DFT results

At the DFT-r2SCAN level, ScGaGe (Cmmm) shows a reflectance (450 nm) of 58 %, a reflectance (550 nm) of 58 %, a reflectance (633 nm) of 62 % and a reflectance (650 nm) of 62 %.
At the DFT-r2SCAN level, Ta2Li8O9 (#2) shows a computed least direct gap of 4.52 eV and a computed band gap with spin-orbit coupling of 4.48 eV.
At the r2SCAN+rVV10 shifted to the HSE06 gap level, CrCuP2S6 (#14) shows a refractive index at long wavelengths of 2.67, an electronic permittivity of 7.13, a refractive index at 589 nm of 2.96, a birefringence at long wavelengths of 0.438, a birefringence at 589 nm of 0.585 and an onset of direct absorption at 1 per μm of 2.37 eV.
At the HSE06+SOC level, MgCaSrP2 (#36) shows a undoped Seebeck coefficient (900 K) of -361 μV/K.
At the r2SCAN with HSE06 band edges level, Ni on Li's site in Li3SbO4 (P2/c) (site 2e at 0 0.65 0.25, in the growth that favours it most) (remark: further charges may be stable) shows a formation energy with Fermi level in mid gap of -0.11 eV.
According to DFT-r2SCAN, CuIrNbMg (#216) has a site moments (Nb) of 0.07 μB.
According to DFT-HSE06, MoO(AsO4) (P4/n) has a computed least direct gap of 2.85 eV.
At the r2SCAN+rVV10 level, Ag4Ge2Te5 (#166) shows an interband ε2 (3 eV) of 15 and an interband ε2 (5 eV) of 5.0.
According to r2SCAN+rVV10, tetragonal AuCsBr3 perovskite (at T = 300 K) has a lattice thermal conductivity of 0.37 W/(m K), an isotopically pure lattice thermal conductivity of 0.37 W/(m K), a lattice thermal conductivity in 100 nm grains of 0.34 W/(m K), a lattice thermal diffusivity of 0.30 mm²/s, an isochoric heat capacity of 1.22 MJ/(m³ K) and a heat capacity weighted anharmonic linewidth percent of frequency of 7.4.
According to DFT-r2SCAN, FeRuIr3 (C2/m) has a mean Bader basin volume (Fe) of 10.0 Å³, a mean Bader basin volume (Ru) of 12.8 Å³ and a mean Bader basin volume (Ir) of 15.2 Å³.
At the r2SCAN shifted to the HSE06 gap level, BaHoIO6 (P312) shows a refractive index at 589 nm (across c) of 1.81 and a refractive index at 589 nm (along c) of 1.76.
According to r2SCAN+rVV10, melt-quenched amorphous SiS (atomic ratio Si:S = 42:58) (remark: a learned potential made the glass) has a density of 1.794 g/cm³, a Young's modulus of 20.359 GPa, a mean coordination of 2.843, a mean bond length of 2.182 Å and a formation energy of -0.503 eV/atom.
According to DFT-PBEsol, PdCu3Co4 (#187) has a net magnetic moment of 0.88 μB per atom.
According to r2SCAN+rVV10 with HSE06 band edges, a potassium antisite on the silver site in AgK2SbS4 (#34) (Wyckoff 2a (0, 0, 0.51), at the chemical potential limit that most favors the defect) (remark: further charges may be stable) has a formation energy with Fermi level at valence band top (charge 0) of 0.59 eV.
At the r2SCAN+rVV10 level, C14H32CaN10O16 (#2) shows a nearest neighbours (O–H) of 0.97 Å, a nearest neighbours (N–H) of 1.02 Å, a nearest neighbours (C–H) of 1.08 Å, a nearest neighbours (C–O) of 1.23 Å, a nearest neighbours (O–N) of 1.28 Å and a nearest neighbours (C–N) of 1.32 Å.
According to DFT-r2SCAN, CuNiCoTi (#216) has a mean spins within spheres (Co) of 1.31 μB.
According to DFT-r2SCAN, InZn3Ag12 (#123) has an interband ε2 (0.5 eV) of 97, an interband ε2 (0.75 eV) of 31, an interband ε2 (1 eV) of 12, an interband ε2 (1.25 eV) of 6.4, an interband ε2 (1.5 eV) of 4.8 and an interband ε2 (2 eV) of 6.6.
According to DFT-r2SCAN, Pd3B (#44) has a field gradient Vzz (B) of -0.33 ×10²¹ V/m², a field gradient's asymmetry (B) of 0.12, a quadrupole coupling size (B) of 0.324 MHz and a highest NQR line (B) of 0.163 MHz.
According to DFT-PBEsol, CdZnBeS2Se (#4) has a static dielectric constant of 9.6.
At the rVV10 level, NiSiS3 (C2/m) shows a volume of 20.0 Å³ per atom.
At the DFT-r2SCAN level, GaMn3 (#25) (at 4 GPa) shows a density of states within about 0.2 eV of the Fermi level of 0.698 states/eV per atom, a mean Fermi velocity of 3.198 10⁵ m/s, a spin polarisation near the Fermi level of -41.64 %, a largest spin moment on one atom of 3.573 μB and an enthalpy relative to the P63/mmc structure of 80.35 meV/atom. Experimentally, GaMn3 (D0_22, I4/mmm) at ambient pressure has an ordered moment of 3.29 μB (for Mn, 2b site, total magnitude, tilted 21 deg from c-axis, neutron diffraction).
According to HSE06+SOC, RuAl2 (Fddd) has a undoped Seebeck coefficient (a, 300 K) of 919 μV/K, a undoped Seebeck coefficient (a, 600 K) of 476 μV/K, a undoped Seebeck coefficient (a, 900 K) of 327 μV/K, a undoped Seebeck coefficient (b, 300 K) of 681 μV/K, a undoped Seebeck coefficient (b, 600 K) of 294 μV/K and a undoped Seebeck coefficient (b, 900 K) of 172 μV/K.
According to r2SCAN+rVV10, Li2ZrF6 (10-10) [P-31m]/SiO2 (10-11) [P3221], lattice match 2 has a shortest distance across of 1.58 Å.
According to DFT-r2SCAN, Al3In2Sb5 (#119) has a volume of 31.7 Å³ per atom.
According to r2SCAN+rVV10, Pb2SbBr (R-3m) has an interband ε2 (0.5 eV) of 2.3, an interband ε2 (0.75 eV) of 4.5, an interband ε2 (1 eV) of 7.5, an interband ε2 (1.25 eV) of 8.1, an interband ε2 (1.5 eV) of 12 and an interband ε2 (2 eV) of 24.
At the DFT-r2SCAN level, a (0001)-oriented surface of Zr3NO (#148) (10.4 Å thick) shows a density of states within about 0.2 eV of the Fermi level of 0.590 states/eV per atom.
According to DFT-HSE06, In2Al2BAs4P (Cm) has a volume of 22.1 Å³ per atom.
At the r2SCAN+U level, Li4FePtO6 (C2) shows a log moment slope with log volume of 0.32 and a hydrostatic bulk modulus of 108 GPa.
At the r2SCAN with HSE06 band edges level, the fluorine self-interstitial in YF3 (#176) shows a unpaired electrons (charge +1) of 0.00, a unpaired electrons (charge 0) of 1 and a unpaired electrons (charge -1) of 0.00.
At the DFT-r2SCAN level, CaYAu2 (Amm2) shows a width of hyperbolic range of 0.00 eV and a mean interband ε2 from 800 to 2500 nm of 43.
At the DFT-r2SCAN level, a (01-1)-oriented surface of MgS2O7 (#2) (O termination above S and O, from the bulk band edges) shows a surface electron affinity of 3.03 eV.
According to r2SCAN+SOC, Bi3InS6 (R3m) (remark: The undoped crystal's own electrons and holes change the coefficient by 10 μV/K or more up to 10¹⁸ per cm³ at 600 K and up to 10¹⁹ at 900 K, and the second set's often at heavier doping and lower temperature too. Those values, of which some even have their sign reversed, hang on the gap, and on giving electrons and holes the same relaxation time. r2SCAN usually makes a gap too narrow. HSE06 gives these bands a gap of 0.81 eV) has a undoped Seebeck coefficient (300 K) of -472 μV/K and a undoped Seebeck coefficient (600 K) of -304 μV/K.